Calculated properties

## trigonal SnSeO in P31, +0.5% biaxial strain in the (0001) plane
MACE-MPA-0+D3(BJ) (machine-learned potential) results
strain energy per atom: 0.138 meV atom⁻¹
average in-plane stress (σxx + σyy)/2 (tensile > 0): 0.180 GPa

## SnGe3Si10 in R3m, +2% biaxial strain in the (0001) plane
r2SCAN meta-GGA results
strain energy per atom: 10.17 meV atom⁻¹
average in-plane stress (σxx + σyy)/2 (tensile > 0): 3.734 GPa

## α-tantalum hemicarbide, +1.12% shear strain between [1-100] and [0001]
DFT (PBEsol) results
strain energy per atom: 0.700 meV atom⁻¹
shearing stress: 1.449 GPa

## cubic ordered Mg0.75Cd0.25Te in P-43m, -1.5% uniaxial strain along [111]
DFT (PBEsol) results
strain energy per atom: 1.064 meV atom⁻¹
σ (uniaxial, tension positive): -0.653 GPa

## monoclinic Pb3STeSe in C2/m, +2.4% biaxial strain in the (100) plane, other dimensions held
MACE-MPA-0 (machine-learned potential) results
strain energy per atom: 8.346 meV atom⁻¹
average in-plane stress (σxx + σyy)/2 (tensile > 0): 1.606 GPa

## rhombohedral perovskite potassium niobate, -0.5% biaxial strain in the (10-10) plane
vdW-DF results
strain energy per atom: 0.084 meV atom⁻¹
average in-plane stress (σxx + σyy)/2 (tensile > 0): -0.056 GPa

## cadmium silicon phosphide chalcopyrite, +1.5% uniaxial strain along [100], other dimensions held
N12 results
strain energy per atom: 1.630 meV atom⁻¹
σ (uniaxial, tension positive): 1.945 GPa

## orthorhombic Ca3GeO in Imma, +2.25% biaxial strain in the (001) plane
r2SCAN+D3(BJ) results
strain energy per atom: 9.384 meV atom⁻¹
average in-plane stress (σxx + σyy)/2 (tensile > 0): 3.137 GPa

## rhombohedral In4AlPAs4 in R3m, -1% uniaxial strain along [11-20]
r2SCAN meta-GGA results
strain energy per atom: 0.736 meV atom⁻¹
σ (uniaxial, tension positive): -0.885 GPa

## tetragonal Ba2LaNbO6 in I4/m, +1.6% uniaxial strain along [100]
r2SCAN meta-GGA results
strain energy per atom: 1.610 meV atom⁻¹
σ (uniaxial, tension positive): 1.989 GPa

## Mg3Y4Ga in P4/mmm, +3% biaxial strain in the (001) plane
PET-OMat-S (machine-learned potential) results
strain energy per atom: 7.311 meV atom⁻¹
average in-plane stress (σxx + σyy)/2 (tensile > 0): 1.535 GPa

## tetragonal Ga2AlN3 in I-4m2, -1.6% uniaxial strain along [110]
WC results
strain energy per atom: 1.482 meV atom⁻¹
σ (uniaxial, tension positive): -2.608 GPa

## anticotunnite lithium oxide, -3% biaxial strain in the (100) plane
rigid-ion Morse (force field) results
strain energy per atom: 10.59 meV atom⁻¹
average in-plane stress (σxx + σyy)/2 (tensile > 0): -7.822 GPa

## tetragonal La2Pd4Al3Si in P-4m2, +0.8% biaxial strain in the (100) plane
PET-MAD-S 1.6 (machine-learned potential) results
strain energy per atom: 1.242 meV atom⁻¹
average in-plane stress (σxx + σyy)/2 (tensile > 0): 1.272 GPa

## orthorhombic Zr3GaN in Cmcm, +2% uniaxial strain along [001], other dimensions held
PET-OMAD-S (machine-learned potential) results
strain energy per atom: 4.936 meV atom⁻¹
σ (uniaxial, tension positive): 4.630 GPa

## orthorhombic CoAl2SO8 in Cmmm, +1.6% biaxial strain in the (001) plane
PET-OMat-S (machine-learned potential) results
strain energy per atom: 4.728 meV atom⁻¹
average in-plane stress (σxx + σyy)/2 (tensile > 0): 5.282 GPa